Simulation summary

Crystal; Symmetry; Case; Method; Result; measured
tetragonal lanthanum manganese ruthenium carbide LaMnRuC2; I-4m2, No. 119; -; r²SCAN; "E_hull 150 meV/atom; cohesive energy of the solid 5.85 eV per atom; Fermi-level density of states 0.44 per eV per atom; γ_bare 5.25 mJ/(mol K²); calculated density 7.59 g/cm3"; -
orthorhombic perovskite zinc metagermanate (ZnGeO3); -; -; r²SCAN; "Cv (T = 50 K) 11.5 J/(mol K); Cv (T = 100 K) 35.0 J/(mol K); Cv (T = 200 K) 72.5 J/(mol K); Cv (T = 298 K) 93.0 J/(mol K); Cv (T = 600 K) 115.0 J/(mol K); Cv (T = 1000 K) 121.0 J/(mol K)"; -
orthorhombic Sr3Mg3Sn8 intermetallic; Immm, No. 71; -; r²SCAN; "E_hull 129 meV/atom; cohesive energy of the solid 2.96 eV per atom; Fermi-level density of states 0.40 per eV per atom; γ_bare 13.2 mJ/(mol K²); calculated density 5.22 g/cm3; ΔHf (incl. SOC) -0.343 eV per atom"; -
monoclinic calcium palladium zirconium oxide Ca2PdZrO6; P2_1/m, No. 11; -; PET-MAD, harmonic, on a structure that the potential relaxed and DFT didn't; "upper-to-lower edge frequency ratio of the lowest phonon band gap (machine-learning potential, 1 if no gap) 1; MLIP zero-point energy E_ZPE 65.2 meV/atom; MLIP vibrational entropy S_vib at 298 K 183 J/(mol K)"; -
monoclinic Ba3Au8Sn3 intermetallic; C2/m, No. 12; -; r²SCAN; "E_hull 32 meV/atom; cohesive energy of the solid 3.69 eV per atom; Fermi-level density of states 0.41 per eV per atom; γ_bare 13.6 mJ/(mol K²); calculated density 11 g/cm3; ΔHf (incl. SOC) -0.592 eV per atom"; -
tetragonal La3NbPd12 intermetallic; P4/mmm, No. 123; -; r²SCAN; "E_hull 19 meV/atom; cohesive energy of the solid 4.92 eV per atom; Fermi-level density of states 0.16 per eV per atom; γ_bare 6.1 mJ/(mol K²); calculated density 10.48 g/cm3"; -
orthorhombic NiCr2O4 (nickel chromite); Ima2, No. 46; -; r2SCAN+U; "Cv (T = 50 K) 9.8 J/(mol K); Cv (T = 100 K) 37.8 J/(mol K); Cv (T = 200 K) 93.8 J/(mol K); Cv (T = 298 K) 126.7 J/(mol K); Cv (T = 600 K) 160.3 J/(mol K); Cv (T = 1000 K) 169.4 J/(mol K)"; NiCr2O4 (phase not stated): heat capacity 148.8 J/(mol K) (298 K)
trigonal zirconium aluminum carbide ZrAl4C4; P-3m1, No. 164; -; hybrid HSE06, quasi-harmonic to first order, at constant pressure, with the electrons' part, if any; Cp(300 K) from HSE06 153.9 J/(mol K); -
cubic tantalum rhodium antimonide Ta6RhSb; Pm-3, No. 200; -; r²SCAN; "E_hull 91 meV/atom; cohesive energy of the solid 7.14 eV per atom; Fermi-level density of states 1.15 per eV per atom; γ_bare 21.60 mJ/(mol K²); calculated density 15.34 g/cm3; ΔHf (incl. SOC) -0.183 eV per atom"; -
Ta2Pd; I4/mcm; -; PBEsol+DMFT; electronic specific-heat coefficient γ 8.106 mJ/(mol K²); -
tetragonal CaAu2Ga2 intermetallic; I4/mmm, No. 139; -; r²SCAN; "E_hull 28 meV/atom; cohesive energy of the solid 3.50 eV per atom; Fermi-level density of states 0.44 per eV per atom; γ_bare 5.20 mJ/(mol K²); calculated density 9.30 g/cm3; ΔHf (incl. SOC) -0.598 eV per atom"; -
Co2PtAl3; P4/mmm; -; r²SCAN; "E_hull 39 meV/atom; cohesive energy of the solid 5.01 eV per atom; Fermi-level density of states 0.26 per eV per atom; γ_bare 3.60 mJ/(mol K²); calculated density 8.73 g/cm3; ΔHf (incl. SOC) -0.680 eV per atom"; -
Mo2Rh9Ir; P-1; -; r²SCAN; "E_hull 86 meV/atom; cohesive energy of the solid 5.73 eV per atom; Fermi-level density of states 0.96 per eV per atom; γ_bare 27.0 mJ/(mol K²); calculated density 12.92 g/cm3; ΔHf (incl. SOC) -0.116 eV per atom"; -
TiNb2TaC4; Pmmm; -; PBEsol+DMFT; electronic specific-heat coefficient γ 7.512 mJ/(mol K²); -
TaRe2MoP4; P3m1; -; PBEsol+DMFT; electronic specific-heat coefficient γ 10.656 mJ/(mol K²); -
hexagonal Ru4Rh3 intermetallic; P6_3/m, No. 176; (0001)-oriented surface, t_film = 4.3 Å; PBEsol+DMFT; electronic specific-heat coefficient γ 31.906 mJ/(mol K²); -
rhombohedral Ta2Cr3Co intermetallic; R-3m, No. 166; -; PBEsol+DMFT; electronic specific-heat coefficient γ 29.358 mJ/(mol K²); -
orthorhombic palladium nickel boride PdNi2B; Cmcm, No. 63; -; PBEsol+DMFT; electronic specific-heat coefficient γ 7.536 mJ/(mol K²); -
BaPt2As2; C2/m; -; r²SCAN; "E_hull 92 meV/atom; cohesive energy of the solid 4.65 eV per atom; Fermi-level density of states 0.56 per eV per atom; γ_bare 6.65 mJ/(mol K²); calculated density 9.81 g/cm3; ΔHf (incl. SOC) -0.799 eV per atom"; -
tetragonal magnesium iridium oxide MgIr2O6; P4_2/mnm, No. 136; -; r²SCAN; "E_hull 0.0 meV/atom; cohesive energy of the solid 5.02 eV per atom; Fermi-level density of states 0.22 per eV per atom; γ_bare 4.68 mJ/(mol K²); calculated density 8.84 g/cm3; ΔHf (incl. SOC) -1.378 eV per atom"; -
cubic tin phosphide Sn3P4; P-43m, No. 215; -; r²SCAN; "lowest zone-center optical phonon frequency (negative if imaginary) 77.60 cm⁻¹; directionally averaged linear coefficient of thermal expansion (CTE) at 300 K 5.504 ppm/°C; overall Grueneisen parameter (T = 300 K) 0.536; Cp at 300 K 158.69 J/(mol K); standard entropy at 298.15 K 217.42 J/(mol K)"; -
Sc12Ni6Al; Im-3; -; r²SCAN; "E_hull 22 meV/atom; cohesive energy of the solid 4.56 eV per atom; Fermi-level density of states 0.91 per eV per atom; γ_bare 40.5 mJ/(mol K²); calculated density 4.21 g/cm3"; -
Ag4BiF10; I4/m; -; r²SCAN; "E_hull 66 meV/atom; cohesive energy of the solid 3.09 eV per atom; Fermi-level density of states 0.23 per eV per atom; γ_bare 8.0 mJ/(mol K²); calculated density 6.65 g/cm3; ΔHf (incl. SOC) -1.549 eV per atom"; -
rhombohedral ScRh4Zn3 intermetallic; R-3m, No. 166; -; r²SCAN; "E_hull 3 meV/atom; cohesive energy of the solid 4.42 eV per atom; Fermi-level density of states 0.43 per eV per atom; γ_bare 8.16 mJ/(mol K²); calculated density 9.68 g/cm3"; -
orthorhombic CrTb8Te13Cl; Cmc2_1, No. 36; -; r2SCAN+rVV10; "E_hull 0.0 meV/atom; Fermi-level density of states 0.04 per eV per atom; γ_bare 2.1 mJ/(mol K²); calculated density 7.68 g/cm3; net magnetic moment excluding 4f moments 2.99 μB per formula unit"; -
Co2TaAl; Fm-3m; -; r²SCAN; "E_hull 0.0 meV/atom; cohesive energy of the solid 5.75 eV per atom; Fermi-level density of states 0.19 per eV per atom; γ_bare 1.84 mJ/(mol K²); calculated density 10.42 g/cm3; ΔHf (incl. SOC) -0.501 eV per atom"; -
rhombohedral Ca2MgNi9 intermetallic; R-3m, No. 166; -; r²SCAN; "E_hull 56 meV/atom; cohesive energy of the solid 4.04 eV per atom; Fermi-level density of states 0.71 per eV per atom; γ_bare 20.0 mJ/(mol K²); calculated density 6.39 g/cm3"; -
tetragonal Ba2CuHgO4 (Hg1201); P4/mmm, No. 123; -; r²SCAN; "phonon entropy Sph(50 K) 32.8 J/(mol K); phonon entropy Sph(100 K) 88.0 J/(mol K); phonon entropy Sph(200 K) 178.4 J/(mol K); phonon entropy Sph(298 K) 244.0 J/(mol K); phonon entropy Sph(600 K) 372.8 J/(mol K); phonon entropy Sph(1000 K) 472.0 J/(mol K)"; -
orthorhombic V6MoFe5 intermetallic; Immm, No. 71; -; r²SCAN; "E_hull 56 meV/atom; cohesive energy of the solid 4.81 eV per atom; Fermi-level density of states 0.77 per eV per atom; γ_bare 21.7 mJ/(mol K²); calculated density 7.26 g/cm3"; -
Ba3Zn2In; P4/mmm; -; r²SCAN; "E_hull 56 meV/atom; cohesive energy of the solid 2.19 eV per atom; Fermi-level density of states 0.68 per eV per atom; γ_bare 9.66 mJ/(mol K²); calculated density 5.12 g/cm3"; -
rhombohedral lanthanum titanium oxide La4Ti3O12; R-3, No. 148; -; r²SCAN; "phonon entropy Sph(50 K) 32 J/(mol K); phonon entropy Sph(100 K) 108 J/(mol K); phonon entropy Sph(200 K) 270 J/(mol K); phonon entropy Sph(298 K) 407 J/(mol K); phonon entropy Sph(600 K) 699 J/(mol K); phonon entropy Sph(1000 K) 931 J/(mol K)"; -
tetragonal cesium azide (CsN3); I4/mcm, No. 140; -; r2SCAN, quasi-harmonic to first order, at constant pressure, with the electrons' part, if any; CP (r²SCAN, T = 300 K) 78.0 J/(mol K); -